Crystal, Symmetry, Functional, Result
PdCu2Au, "I4/mmm, tetragonal", r²SCAN, average QTAIM atomic volume of Pd 15.6 Å³; average QTAIM atomic volume of Cu 10.9 Å³; average QTAIM atomic volume of Au 17.9 Å³
ScPdSi2, "Cmcm, orthorhombic", r²SCAN, average QTAIM atomic volume of Sc 11.5 Å³; average QTAIM atomic volume of Pd 21.3 Å³; average QTAIM atomic volume of Si 16.4 Å³
UAu2Si2, "P4/nmm, tetragonal", r²SCAN, average QTAIM atomic volume of U 21.8 Å³; average QTAIM atomic volume of Au 22.6 Å³; average QTAIM atomic volume of Si 14.0 Å³
Zr3Cr2Ga6, Pmmn, r²SCAN, average QTAIM atomic volume of Zr 15.4 Å³; average QTAIM atomic volume of Cr 13.8 Å³; average QTAIM atomic volume of Ga 19.1 Å³
La3ScGe2, "Immm, orthorhombic", r²SCAN, average QTAIM atomic volume of La 27.2 Å³; average QTAIM atomic volume of Sc 17.1 Å³; average QTAIM atomic volume of Ge 35.9 Å³
Tl2HCl3, "P-1, triclinic", r2SCAN+rVV10, average QTAIM atomic volume of Tl 31.0 Å³; average QTAIM atomic volume of H 2.7 Å³; average QTAIM atomic volume of Cl 31.3 Å³
ZrPt9Al2, "P4/mmm, tetragonal", r²SCAN, average QTAIM atomic volume of Zr 11.2 Å³; average QTAIM atomic volume of Pt 17.9 Å³; average QTAIM atomic volume of Al 5.4 Å³
Ba5MgGa2, "I4/mcm, tetragonal", r²SCAN, average QTAIM atomic volume of Ba 39.6 Å³; average QTAIM atomic volume of Mg 70.8 Å³; average QTAIM atomic volume of Ga 43.4 Å³
SrCo12B6, R-3m, r²SCAN, average QTAIM atomic volume of Sr 16.0 Å³; average QTAIM atomic volume of Co 10.5 Å³; average QTAIM atomic volume of B 8.1 Å³
MgRhGa, "P-62m, hexagonal", r²SCAN, average QTAIM atomic volume of Mg 6.0 Å³; average QTAIM atomic volume of Rh 26.6 Å³; average QTAIM atomic volume of Ga 15.9 Å³
Cs3Y3USe8, "R-3m, rhombohedral", r2SCAN+rVV10, average QTAIM atomic volume of Cs 37.8 Å³; average QTAIM atomic volume of Y 15.3 Å³; average QTAIM atomic volume of U 20.9 Å³; average QTAIM atomic volume of Se 38.5 Å³
Ag2ZnP2O7, P42/mnm, r²SCAN, average QTAIM atomic volume of Ag 19.5 Å³; average QTAIM atomic volume of Zn 10.3 Å³; average QTAIM atomic volume of P 2.9 Å³; average QTAIM atomic volume of O 14.5 Å³
Ca8Mn6Ti2O23, "Pmm2, orthorhombic", r2SCAN+U, average QTAIM atomic volume of Ca 11.8 Å³; average QTAIM atomic volume of Mn 6.9 Å³; average QTAIM atomic volume of Ti 7.0 Å³; average QTAIM atomic volume of O 12.3 Å³
SrPdIn6, "P4/mmm, tetragonal", r²SCAN, average QTAIM atomic volume of Sr 22.2 Å³; average QTAIM atomic volume of Pd 22.5 Å³; average QTAIM atomic volume of In 27.2 Å³
Zr3TiRh2, "P4/mmm, tetragonal", r²SCAN, average QTAIM atomic volume of Zr 16.3 Å³; average QTAIM atomic volume of Ti 16.8 Å³; average QTAIM atomic volume of Rh 22.7 Å³
Ba2CaTe3, "P-3m1, trigonal", r2SCAN+rVV10, average QTAIM atomic volume of Ba 29.1 Å³; average QTAIM atomic volume of Ca 15.6 Å³; average QTAIM atomic volume of Te 53.8 Å³
CrAm2SbO7, "Imma, orthorhombic", r2SCAN+U, average QTAIM atomic volume of Cr 8.2 Å³; average QTAIM atomic volume of Am 17.0 Å³; average QTAIM atomic volume of Sb 9.1 Å³; average QTAIM atomic volume of O 12.6 Å³
Sc3Mg2Cu3, Immm, r²SCAN, average QTAIM atomic volume of Sc 12.5 Å³; average QTAIM atomic volume of Mg 15.6 Å³; average QTAIM atomic volume of Cu 25.7 Å³
KCaI2Br, "P2_1/m, monoclinic", r2SCAN+rVV10, average QTAIM atomic volume of K 22.7 Å³; average QTAIM atomic volume of Ca 14.6 Å³; average QTAIM atomic volume of I 52.9 Å³; average QTAIM atomic volume of Br 45.2 Å³
RbCr3F9, "P6/mmm, hexagonal", r2SCAN+U, average QTAIM atomic volume of Rb 28.7 Å³; average QTAIM atomic volume of Cr 8.1 Å³; average QTAIM atomic volume of F 14.8 Å³
Y3AgZn8, R3m, r²SCAN, average QTAIM atomic volume of Y 16.4 Å³; average QTAIM atomic volume of Ag 22.0 Å³; average QTAIM atomic volume of Zn 18.1 Å³
Ti4CuAu, P4/mmm, r²SCAN, average QTAIM atomic volume of Ti 13.2 Å³; average QTAIM atomic volume of Cu 18.3 Å³; average QTAIM atomic volume of Au 23.0 Å³
BaYCuTe2S, "Cmcm, orthorhombic", r2SCAN+rVV10, average QTAIM atomic volume of Ba 26.9 Å³; average QTAIM atomic volume of Y 15.3 Å³; average QTAIM atomic volume of Cu 15.1 Å³; average QTAIM atomic volume of Te 40.4 Å³; average QTAIM atomic volume of S 27.4 Å³
C18H26CuN4O4, "P-1, triclinic", r2SCAN+rVV10, average QTAIM atomic volume of N 12.1 Å³; average QTAIM atomic volume of H 6.0 Å³; average QTAIM atomic volume of Cu 11.4 Å³; average QTAIM atomic volume of C 9.3 Å³; average QTAIM atomic volume of O 16.3 Å³
C10H8Cl2Cu2N2, P21/c, r2SCAN+rVV10, average QTAIM atomic volume of N 13.0 Å³; average QTAIM atomic volume of H 6.2 Å³; average QTAIM atomic volume of Cu 13.8 Å³; average QTAIM atomic volume of C 10.1 Å³; average QTAIM atomic volume of Cl 27.3 Å³
V2CoGa, "P4/mmm, tetragonal", r²SCAN, average QTAIM atomic volume of V 11.0 Å³; average QTAIM atomic volume of Co 14.0 Å³; average QTAIM atomic volume of Ga 15.0 Å³
CsCo2Se2, "I4/mmm, tetragonal", r²SCAN, average QTAIM atomic volume of Cs 33.3 Å³; average QTAIM atomic volume of Co 13.1 Å³; average QTAIM atomic volume of Se 28.6 Å³
Ba2NiRhO6, "Fm-3m, cubic", r2SCAN+U, average QTAIM atomic volume of Ba 20.6 Å³; average QTAIM atomic volume of Ni 8.5 Å³; average QTAIM atomic volume of Rh 9.5 Å³; average QTAIM atomic volume of O 11.7 Å³
Cr5Ir6Ga, "Immm, orthorhombic", r²SCAN, average QTAIM atomic volume of Cr 9.4 Å³; average QTAIM atomic volume of Ir 17.8 Å³; average QTAIM atomic volume of Ga 10.2 Å³
Ta6NbW2, "C2/m, monoclinic", r²SCAN, average QTAIM atomic volume of Ta 17.0 Å³; average QTAIM atomic volume of Nb 15.7 Å³; average QTAIM atomic volume of W 19.9 Å³
MgCuAl, "Amm2, orthorhombic", r²SCAN, average QTAIM atomic volume of Mg 6.3 Å³; average QTAIM atomic volume of Cu 23.1 Å³; average QTAIM atomic volume of Al 17.8 Å³
LiNbTeO6, "R3, rhombohedral", r²SCAN, average QTAIM atomic volume of Li 3.0 Å³; average QTAIM atomic volume of Nb 8.9 Å³; average QTAIM atomic volume of Te 8.2 Å³; average QTAIM atomic volume of O 13.7 Å³